DFT results

Formula, Space group, Functional, Remark, Energy of mixing from ZnSe and HgSe in the F-43m structure [meV/atom]
cubic ordered Zn0.25Hg0.75Se, P-43m, SCAN0, doubtful: it includes the strain energy of another functional's geometry, 10.46